DFT results

- Li8CeO6 [R-3]: r2SCAN E_above_hull 16 meV atom⁻¹, cohesion energy 4.56 eV atom⁻¹, calculated density 3.35 g/cm³
- In3GaP3As [Amm2, no. 38]: HSE06 calculated minimum direct energy gap 1.187 eV
- cubic SrVO3 (1 1 0) surface, top layer half a plane of O, then SrVO: r2SCAN surface relaxation Δz of the outer O atoms (relative to the slab center, outward positive) -0.21 Å
- Sr2Sc4As3O2 [I4/mmm, no. 139]: r2SCAN reflectivity for light of wavelength 450 nm 25 %, reflectivity for light of wavelength 550 nm 21 %, reflectivity for light of wavelength 633 nm 15 %, reflectivity for light of wavelength 650 nm 15 %
- Zn4P6N12S [I-43m, no. 217], vacant nitrogen site, host decomposition products as atomic reservoirs: r2SCAN with HSE06 band edges (remark: further charges may be stable) formation energy in the +3 charge state with the Fermi level at the valence band maximum -0.64 eV, formation energy in the +1 charge state with the Fermi level at the valence band maximum 0.04 eV, formation energy in the 0 charge state with the Fermi level at the valence band maximum 3.14 eV, formation energy in the -1 charge state with the Fermi level at the valence band maximum 6.19 eV, formation energy in the -2 charge state with the Fermi level at the valence band maximum 11.63 eV, formation energy in the -3 charge state with the Fermi level at the valence band maximum 17.39 eV
- ZrNiAuAl [P63mc, no. 186]: r2SCAN absorptive part of the interband relative permittivity at 0.5 eV 13, absorptive part of the interband relative permittivity at 0.75 eV 27, absorptive part of the interband relative permittivity at 1 eV 33, absorptive part of the interband relative permittivity at 1.25 eV 21, absorptive part of the interband relative permittivity at 1.5 eV 13, absorptive part of the interband relative permittivity at 2 eV 15
- Zr2Cu7 [C2/m]: r2SCAN B_0 152 GPa
- NaCuAl2Se4 [I-42m, no. 121]: r2SCAN calculated lowest direct bandgap 1.55 eV
- TiCo4Ir [F-43m, no. 216]: r2SCAN B_0 228 GPa
- ordered Mg0.25Zn0.75Se [P-43m, no. 215]: r2SCAN K/μ 2.36, P-wave velocity V_P 4.48 km s⁻¹, speed of sound (transverse waves) 2.33 km s⁻¹, Debye-averaged speed of sound 2.61 km s⁻¹, θ_Debye 271 K, theoretical minimum κ_L 0.62 W m⁻¹ K⁻¹
- HgInSbSe [R3m]: PBEsol (remark: doubtful: differences from other cells or methods may come from unequal k-meshes, smearings or other settings) mean linear expansion coefficient α at 300 K 7.557 ppm/K, overall Grueneisen parameter (T = 300 K) 0.796
- RbKAuP [P21/m, no. 11]: PBEsol+D3(BJ) volume per atom 27 Å³ per atom
- SrBi2O6 [P-31m, no. 162], vacant oxygen site, host decomposition products as atomic reservoirs: r2SCAN with HSE06 band edges formation energy in the +2 charge state with the Fermi level at the valence band maximum -1.62 eV, formation energy in the +1 charge state with the Fermi level at the valence band maximum 0.03 eV, formation energy in the 0 charge state with the Fermi level at the valence band maximum 2.11 eV, formation energy in the -1 charge state with the Fermi level at the valence band maximum 4.92 eV, formation energy in the -2 charge state with the Fermi level at the valence band maximum 8.23 eV
- LaTi2Ni [P4/mmm, no. 123]: r2SCAN+rVV10 calculated band gap 0.0 eV
- Zr4As3 [I-43d, no. 220]: r2SCAN ħω_p 3.00 eV, root-mean-square Fermi velocity 3.34 ×10⁵ m/s, ρλ 19.0 ×10⁻¹⁶ Ω m²
- Co7Sb2O12 [C2]: r2SCAN+U shifted to the HSE06 gap calculated optical absorption onset relative to E_g 1.25 eV, direct optical absorption onset E_onset at 10 μm⁻¹ 4.31 eV, direct absorption coefficient at 589 nm 0.00 per μm, ideal solar cell efficiency for a 0.5 μm thick absorber with direct absorption only 2.7 %